{"compound": "TlBSe3", "space_group": "Cc, #9", "method": "DFT (PBE)", "theoretical density [g/cm³]": 5.70, "ΔE vs. competing phases [meV atom⁻¹]": 9, "energy of cohesion [eV/atom]": 3.46}
{"compound": "Li2Mg4S5", "space_group": "P-3m1, #164", "method": "r2SCAN meta-GGA", "heat of formation [eV/atom]": -1.61}